* H2Mg2Te (I4/mmm, tetragonal): PBEsol lowest q = 0 optical phonon frequency ν_opt (minus sign if imaginary) 117.3 cm⁻¹
* Ca2F6Hg (Immm, orthorhombic), under biaxial strain of +2.4% in the (001) plane, other dimensions fixed: PBEsol lowest q = 0 optical phonon frequency ν_opt (minus sign if imaginary) 82.28 cm⁻¹, relative permittivity ε_r (electronic contribution, averaged over directions) 2.719, mean long-wavelength refractive index 1.649